Computed values

1. La4SbTe7 (P-4m2), gap: HSE06, wavelength: 248, period: 100, width: 30, height: 150: PBEsol, with independent particles film's refractive index n at 248 nm 2.24, film's extinction coefficient k at 248 nm 2.53